Calculated properties

According to PBEsol+D3(BJ), beta-magnesium dichloride has a unit cell volume of 62.67 Å³ and a number of atoms in the cell of 3.